Computed values

Compound & Symmetry & Method & Result \\
\hline
LiMgF$_3$ & Pnma & PBEsol & unit cell volume (20 atoms) 198.6 Å³; volume per atom 9.930 Å³ \\
CaMgAu4In2 & C2/m & r2SCAN & unit cell volume (16 atoms) 325.8 Å³ \\
CoNiIn6 & Pmn21 & PBEsol & unit cell volume (Z = 2) 325.2 Å³; volume per atom 20.32 Å³ \\
ilmenite MgSnO$_3$ & - & r2SCAN+rVV10 & unit cell volume (hexagonal axes) 335.7 Å³; number of atoms in the cell 30 \\